Compound  Space group  Case  Method  Remark  Result
La2GeS5  No. 14  300 K  DFT-r2SCAN  -  size of cubic forces relative to harmonic forces in per cent for classical thermal motion 18; percentage of the inverse lifetime of heat-carrying phonons due to four-phonon collisions 6; percentage of κ_lat carried by phonon coherences 12
InSe3  No. 1  two-dimensional structure, 2 layers thick  r²SCAN+D3(BJ)  -  cleavage energy E_cl 0.3 J/m²
NH4(HF)4F  No. 88  -  r²SCAN+rVV10  -  nearest-neighbour bond length d(H–F) 0.97 angstrom; nearest-neighbour bond length d(N–H) 1.02 angstrom
a-Ge0.12Sb0.22Se0.13S0.53  -  -  r²SCAN+rVV10  a learned potential made the glass; this method failed its lab check; its conductivities tend to be low  Allen–Feldman κ at 600 K 0.166 W/m·K
Li2Mn2As2H  No. 139  -  DFT-r2SCAN  -  ΔH_f -0.5 eV per atom
a-Ge0.23Te0.29Se0.48  -  -  r²SCAN+rVV10  a learned potential made the glass  specific heat capacity in the harmonic approximation at 100 K 0.196 J g⁻¹ K⁻¹; specific heat capacity in the harmonic approximation at 150 K 0.229 J g⁻¹ K⁻¹; specific heat capacity in the harmonic approximation at 200 K 0.246 J g⁻¹ K⁻¹; specific heat capacity in the harmonic approximation at 250 K 0.254 J g⁻¹ K⁻¹; specific heat capacity in the harmonic approximation at 300 K 0.260 J g⁻¹ K⁻¹; specific heat capacity in the harmonic approximation at 400 K 0.265 J g⁻¹ K⁻¹
TaCrP  Pnma  (100) surface, ending in P over Cr  DFT-r2SCAN  -  atom-projected moment m of the Cr atoms closest to the surface 3.04 Bohr magnetons
Mg2SeS  No. 123  bands: hse06, direction: fastest, kelvin: 600, field: 100, length: 50  ensemble Monte Carlo (on r²SCAN's valleys corrected by HSE06)  -  600 K electron drift velocity under an applied field of 100 kV/cm 0.50 10⁷ cm/s; average carrier energy for electrons at 600 K under a 100 kV/cm applied field 0.130 eV; 600 K electron v_avg from x = 0 to 50 nm under an applied field of 100 kV/cm 0.45 10⁷ cm/s; MC-simulated electron mobility μ_n along the applied field at T = 600 K 51 cm² V⁻¹ s⁻¹
TiNi4Zn3  No. 51  -  DFT-r2SCAN  -  K_0 173 GPa
CsMnI3  No. 194  -  r²SCAN+U+rVV10  -  average net Bader charge per Cs atom 0.85 e; average net Bader charge per Mn atom 1.21 e; average net Bader charge per I atom -0.69 e
Ti4NbC3N2  R-3m  -  DFT-r2SCAN  metallic, and in good metals electrons carry most of the heat  ratio of bulk to shear moduli (K/G) 1.37; longitudinal wave velocity 9.90 km s⁻¹; shear-wave speed c_s 6.02 km s⁻¹; mean sound velocity v_m 6.65 km s⁻¹; θ_D 915 K; amorphous limit of the lattice thermal conductivity 2.6 W/m·K
C9H16N2O3  No. 2  -  r²SCAN+rVV10 shifted to the HSE06 gap  -  refractive index for 589 nm light polarised at an angle of 52° to the a-axis 1.54; refractive index for 589 nm light polarised at an angle of 38° to the a-axis 1.67; refractive index at 589 nm in a direction 37° from the b axis 1.69
Cr2Ge2O7  No. 12  -  r²SCAN+U  -  hull distance 111 meV/atom; density ρ 4.78 g/cm³
Na3NiPd2O6  C2/m  -  r²SCAN+U  -  maximum spin moment within an atomic sphere 1.69 Bohr magnetons
tetragonal MgF2 (100)/trigonal PtS2 (0001)  -  -  r²SCAN+rVV10 with HSE06 band edges  -  valence band discontinuity ΔE_v (positive if higher in MgF2) -5.24 eV; conduction band discontinuity ΔE_c (positive if higher in MgF2) 3.20 eV
NaLiBe2Bi2  P-3m1  -  PET-OMat-S (machine-learned potential)  -  lowest zone-center optical phonon frequency (negative if imaginary) 20.61 cm-1